Calculated properties

Ca4SbAsO (#107) by r²SCAN, of the electrons alone, at long wavelengths → refractive index n 2.690, double refraction 0.076
Zr2VO5(PO4) (#39) by PBEsol, of the electrons alone, at long wavelengths → refractive index n 2.012, double refraction 0.211
lanthanum nitride (LaN) (#63) by r²SCAN, of the electrons alone, at long wavelengths → refractive index n 2.873, double refraction 0.277
SrNbO2N (#108) by r²SCAN, of the electrons alone, at long wavelengths → refractive index n 2.338, double refraction 0.116
BaS2O7 (#5) by r²SCAN, of the electrons alone, at long wavelengths → refractive index n 1.605, double refraction 0.055
palladium zirconium sulfide (PdZr3S6) (#157) by r²SCAN, of the electrons alone, at long wavelengths → refractive index n 3.264, double refraction 0.541
R-Nb2O5 (#12) by r²SCAN, of the electrons alone → refractive index n 2.181, double refraction 0.087 [measured: Nb2O5 (B, C2/c): refractive index = 2.64 (at 632.8 nm)]
rubidium tantalum oxide (RbTaO3) (#148) by r²SCAN, of the electrons alone, at long wavelengths → refractive index n 1.834, double refraction 0.213
WOBr3 (#71) by r²SCAN, of the electrons alone, at long wavelengths → refractive index n 2.402, double refraction 0.649
lithium thorium nitride (Li2ThN2) (#164) by r²SCAN, of the electrons alone, at long wavelengths → refractive index n 2.491, double refraction 0.362
sodium zirconium nitride (NaZr2N3) (#71) by r²SCAN, of the electrons alone, at long wavelengths → refractive index n 2.965, double refraction 0.385
gallium sulfide (Ga2S3) (#44) by PBEsol, of the electrons alone → refractive index n 2.509, double refraction 0.046 [measured: Ga2S3 (β, monoclinic, Cc): size of the birefringence = 0.0239 (single crystal)]
Hf2SiO6 (#149) by r²SCAN, of the electrons alone, at long wavelengths → refractive index n 2.049, double refraction 0.064
cerium zirconium nitride (CeZr2N4) (#166) by r²SCAN, of the electrons alone → refractive index n 3.238, double refraction 0.168
rubidium hafnium tin oxide (Rb2Hf2SnO7) (#2) by r²SCAN, of the electrons alone, at long wavelengths → refractive index n 1.777, double refraction 0.236
Be(N3)Br (#14) by r²SCAN, of the electrons alone, at long wavelengths → refractive index n 1.722, double refraction 0.284
potassium vanadium oxide (K3VO4) (#121) by r²SCAN, of the electrons alone, at long wavelengths → refractive index n 1.575, double refraction 0.000
silver palladium chloride (Ag2PdCl4) (#123) by r²SCAN, of the electrons alone → refractive index n 2.050, double refraction 0.161
rubidium tin fluoride (Rb2SnF6) (#164) by r²SCAN, of the electrons alone, at long wavelengths → refractive index n 1.449, double refraction 0.015
LiMgH3 (R3c) by r²SCAN, of the electrons alone, at long wavelengths → refractive index n 1.900, double refraction 0.011
calcium molybdenum nitride (CaMoN2) (#194) by r²SCAN, of the electrons alone, at long wavelengths → refractive index n 3.620, double refraction 1.153
potassium aluminum vanadium oxide (K3Al2V3O12) (#230) by r²SCAN, of the electrons alone, at long wavelengths → refractive index n 1.880, double refraction 0.000
CuGaBr4 (P-42c) by r²SCAN, of the electrons alone → refractive index n 1.928, double refraction 0.080
TeO2 (#113) by r²SCAN, of the electrons alone, at long wavelengths → refractive index n 2.000, double refraction 0.441 [measured: TeO2 (paratellurite, P41212): refractive index = 2.41 (single crystal); TeO2 (tellurite, Pbca): size of the birefringence = 0.35 (single crystal, at 671 nm)]
AlO(OH) (#31) by r²SCAN, of the electrons alone, at long wavelengths → refractive index n 1.736, double refraction 0.066 [measured: AlO(OH) (boehmite, Cmcm): refractive index = 1.65 (at 589 nm, single listed value); AlO(OH) (diaspore, Pnma): size of the birefringence = 0.048 (single crystal, at 589 nm)]
Na2HfF6 (P42/mnm) by r²SCAN, of the electrons alone, at long wavelengths → refractive index n 1.395, double refraction 0.013
TiGeO4 (#13) by PBEsol, of the electrons alone → refractive index n 2.471, double refraction 0.131
Ac3O4Br (#8) by r²SCAN, of the electrons alone, at long wavelengths → refractive index n 1.965, double refraction 0.058
lithium thallium gallium fluoride (LiTl2GaF6) (#225) by r²SCAN, of the electrons alone, at long wavelengths → refractive index n 1.740, double refraction 0.000
LuPO4 (#180) by r²SCAN, of the electrons alone, at long wavelengths → refractive index n 1.679, double refraction 0.079 [measured: LuPO4 (I41/amd): refractive index = 1.855 (at 589 nm, along c)]